According to r2SCAN+rVV10, orthorhombic HgYCsSe3 in Cmcm has a pressure derivative of the band gap of 29.9 meV/GPa, a calculated slope of Eg versus the natural logarithm of volume of -0.80 eV, a calculated direct band gap deformation potential ∂Eg,dir/∂ln V of -0.80 eV and a bulk modulus (K) of 26.7 GPa.